Computed values

crystal  symmetry  theory  remark  result
Ba3Ag3In2  Cmcm, no. 63  DFT (r2SCAN)  -  energy above hull 73 meV/atom; cohesive energy 2.80 eV/atom; states at Fermi level 0.71 per eV per atom; unenhanced Sommerfeld coefficient 13.44 mJ/(mol K²); density 6.25 g/cm³
amorphous Mo72Ti16Ta12  -  DFT (r2SCAN)  a learned potential made the glass; some cells are partly ordered  vibrational entropy at 300 K 4.09 k_B per atom; zero-point energy 30.6 meV/atom
FeN  I4/mmm  PBEsol+DMFT  -  electronic heat capacity coefficient γ 70.42 mJ/(mol K²)
MgRhPt2  Cmmm, no. 65  DFT (r2SCAN)  -  energy above hull 19 meV/atom; cohesive energy 5.15 eV/atom; states at Fermi level 0.74 per eV per atom; unenhanced Sommerfeld coefficient 7.00 mJ/(mol K²); density 14.5 g/cm³; formation energy with spin-orbit coupling -0.504 eV/atom
SrPd8Ga4  I4/mmm  DFT (r2SCAN)  -  energy above hull 76 meV/atom; cohesive energy 4.16 eV/atom; states at Fermi level 0.32 per eV per atom; unenhanced Sommerfeld coefficient 9.6 mJ/(mol K²); density 9.67 g/cm³
LaFeNi2  R-3m, no. 166  DFT (r2SCAN)  -  energy above hull 35 meV/atom; cohesive energy 4.65 eV/atom; states at Fermi level 0.70 per eV per atom; unenhanced Sommerfeld coefficient 6.64 mJ/(mol K²); density 7.26 g/cm³
Sr3Pd2Ag3  Cmcm, no. 63  DFT (r2SCAN)  -  energy above hull 48 meV/atom; cohesive energy 3.18 eV/atom; states at Fermi level 0.35 per eV per atom; unenhanced Sommerfeld coefficient 6.56 mJ/(mol K²); density 6.43 g/cm³
HfTi4MoSi4  P4/m  PBEsol+DMFT  -  electronic heat capacity coefficient γ 12.51 mJ/(mol K²)